Simulation summary

Formula, Space group, Method, Result, measured
Bi2GePo4, "R-3m, no. 166", r²SCAN+rVV10, energy above the convex hull 32 meV/atom; crystal binding energy relative to isolated atoms 2.79 eV per atom; D_calc 9.22 g/cm3; ΔEf with SOC -0.004 eV per atom, -
BiK2O8PW, "Ibca, no. 73", r2SCAN meta-GGA, energy above the convex hull 1 meV/atom; crystal binding energy relative to isolated atoms 5.19 eV per atom; D_calc 4.81 g/cm3; ΔEf with SOC -2.210 eV per atom, -
C30H44S4, "P-1, no. 2", r²SCAN+rVV10, energy above the convex hull 77 meV/atom; crystal binding energy relative to isolated atoms 4.55 eV per atom; D_calc 1.31 g/cm3, -
SnTeO4, Pnc2, r2SCAN meta-GGA, energy above the convex hull 119 meV/atom; crystal binding energy relative to isolated atoms 4.17 eV per atom; D_calc 6.45 g/cm3; ΔEf with SOC -1.340 eV per atom, -
TlCeF5 (thallium cerium fluoride), "Immm, no. 71", r2SCAN meta-GGA, energy above the convex hull 101 meV/atom; crystal binding energy relative to isolated atoms 4.84 eV per atom; D_calc 4.33 g/cm3; ΔEf with SOC -3.324 eV per atom, -
Cl4KSb, "C2/c, no. 15", r²SCAN+rVV10, energy above the convex hull 25 meV/atom; crystal binding energy relative to isolated atoms 2.99 eV per atom; D_calc 2.85 g/cm3; ΔEf with SOC -1.493 eV per atom, -
BaZnF6 (barium zinc fluoride), "R-3m, no. 166", r2SCAN meta-GGA, energy above the convex hull 75 meV/atom; crystal binding energy relative to isolated atoms 3.61 eV per atom; D_calc 4.68 g/cm3, -
aluminum telluride (Al2Te3), "Cc, no. 9", r²SCAN+rVV10, energy above the convex hull 5 meV/atom; crystal binding energy relative to isolated atoms 3.52 eV per atom; D_calc 4.55 g/cm3; ΔEf with SOC -0.510 eV per atom, "Al2Te3 (defect wurtzite): density = 4.5 g/cm³; Al2Te3 (phase not stated): cohesive energy = 3.36 eV per atom (heats of formation), formation enthalpy = -78 kcal/mol (298 K, combustion microbomb calorimetry)"
KSrHgBi, F-43m, r²SCAN+rVV10, energy above the convex hull 0.0 meV/atom; crystal binding energy relative to isolated atoms 2.25 eV per atom; D_calc 6.65 g/cm3; ΔEf with SOC -0.702 eV per atom, -
silicon ditelluride (SiTe2), "Ibam, no. 72", r²SCAN+rVV10, energy above the convex hull 32 meV/atom; crystal binding energy relative to isolated atoms 3.33 eV per atom; D_calc 4.54 g/cm3; ΔEf with SOC -0.043 eV per atom, "SiTe2 (CdI2 type, P-3m1): density = 4.39 g/cm³ (pycnometry)"
RbCuGa2Br8 (rubidium copper gallium bromide), "P-3, no. 147", r²SCAN+rVV10, energy above the convex hull 23 meV/atom; crystal binding energy relative to isolated atoms 2.95 eV per atom; D_calc 4.39 g/cm3, -
Ba2CuF2O2, "I4/mmm, no. 139", r²SCAN+U, energy above the convex hull 74 meV/atom; D_calc 5.74 g/cm3, -